formula  symmetry  case  method  result  experiment
Pd3TeSe3  R3m  spin-orbit: if heavy  Ziman's formula (on r²SCAN's electron-phonon coupling, with PBEsol's spin-orbit correction)  rise of the phonon-limited resistivity with temperature at 300 K in r2SCAN, with any correction for spin-orbit coupling 0.351 % per K  -
Ir3TbB2  #191  -  r2SCAN  field gradient's asymmetry (B) 0.00  -
TiScLiO4  #74  -  r2SCAN  field gradient Vzz (Li) 0.057 ×10²¹ V/m²; field gradient's asymmetry (Li) 0.77; quadrupole coupling size (Li) 0.055 MHz; highest NQR line (Li) 0.030 MHz; field gradient Vzz (Sc) -3.48 ×10²¹ V/m²; field gradient's asymmetry (Sc) 0.57  -
BaSrCaB2O6  Cm  -  r2SCAN  lowest optical phonon at the zone centre (negative if imaginary) 87.57 cm⁻¹; mean electronic relative permittivity 3.126; long-wavelength refractive index (mean over directions) 1.768  -
NbTa3K4O12  #166  Ca dopant on a K site (site 1 of 2), 1 of 8 replaced  r²SCAN+rVV10+SOC  substitution energy -1.64 eV  -
tetragonal Ba4As2O(001)/orthorhombic AlGaN2(010) [wurtzite (10-10)] interface  -  -  r²SCAN+rVV10  work of separation 1.58 J/m²; shortest distance across 2.49 Å; interface dipole -1.89 eV  -
maghrebite (MgAl2(AsO4)2(OH)2·8H2O)  -  -  r2SCAN  density 2.55 g/cm³; energy above competing phases -1 meV/atom; cohesive energy 4.13 eV/atom  density = 2.46 g/cm³ (maghrebite, triclinic, X-ray density from cell)
Ir3NiLa2Ge4  #115  -  r2SCAN  formation energy -0.79 eV per atom  -